DFT results

Formula	Space group	Functional	Result
InVO4	I41/a	MACE-MPA-0 (machine-learned potential)	cell volume V (Z = 4) 274.9 Å³; volume per atom 11.46 Å³
YbGe2 (ytterbium germanide)	P6/mmm, hexagonal	r2SCAN	unit cell volume (3 atoms) 64.62 Å³; volume per atom 21.54 Å³
NbCrCN	R3m, rhombohedral	vdW-DF	unit cell volume (hexagonal axes, Z = 3) 125.5 Å³
tI16-B2CO	-	PBEsol	cell volume 102.0 Å³; number of atoms in the cell 16; volume per atom 6.376 Å³
Yb2MoN4	I4/mmm	r2SCAN	unit cell volume 179.2 Å³; number of formula units Z 2
NaBiO2 (sodium bismuth oxide)	C2/c, monoclinic	r2SCAN	cell volume V 248.2 Å³; number of atoms in the cell 16; volume per atom 15.51 Å³
CaCdAl4 intermetallic	F-43m, cubic	PBEsol	volume of the conventional unit cell (24 atoms) 482.1 Å³
WSiC2	P6_3mc, hexagonal	MACE-MPA-0 (machine-learned potential)	conventional cell volume 91.87 Å³; number of formula units Z 2; volume per atom 11.48 Å³
SrMgSn2O6 (strontium magnesium tin oxide)	R-3, rhombohedral	r²SCAN+rVV10	unit cell volume (hexagonal axes) 771.6 Å³; number of atoms in the cell 60
Ru2Nb3N5 (ruthenium niobium nitride)	R-3m, rhombohedral	r2SCAN	cell volume V (hexagonal axes) 310.1 Å³; number of formula units Z 3
CaTiSb2 (calcium titanium antimonide)	R3m, rhombohedral	r2SCAN	unit cell volume (hexagonal axes) 319.6 Å³; number of formula units Z 3
ScHfPd4Si2 (scandium hafnium palladium silicide)	Amm2, orthorhombic	HSE06	unit cell volume 253.0 Å³; number of atoms in the cell 16
Be3AsP	I2_12_12_1, orthorhombic	r2SCAN	unit-cell volume (Z = 4) 278.8 Å³; volume per atom 13.94 Å³
AuCu2Al intermetallic	P4/mmm, tetragonal	PBEsol	unit cell volume (Z = 1) 54.05 Å³
PdCoSe2 (palladium cobalt selenide)	R-3m, rhombohedral	PET-OMat-S (machine-learned potential)	volume of the conventional unit cell (hexagonal axes) 223.0 Å³; number of formula units Z 3
ZrS2 (zirconium sulfide)	Fm-3m, cubic	PBEsol	cell volume V 237.2 Å³; number of atoms in the cell 12